DFT results

When triclinic CsKH2O2 (No. 1) is calculated with RPA@r2SCAN (remark: doubtful: the cell and its end members may not have kept one structure), the energy of mixing from KHO and CsHO in the Cmc21 structure is 31.84 meV/atom.